* intermetallic FeRu3Al12 in Amm2, (001) biaxial strain, ε = -1.5%: r²SCAN d_max from Al to its first coordination shell 2.551 Å, strain component in the direction normal to (001) 0.879 %
* AlBNP in Pmc2_1, (100) biaxial strain, ε = +3%: r²SCAN d_max from Al to its first coordination shell 1.920 Å, strain component in the direction normal to (100) -1.313 %